DFT results

With r²SCAN, we obtain for Zr2TiN [Immm] a net magnetic moment of 0.00 μB/formula unit.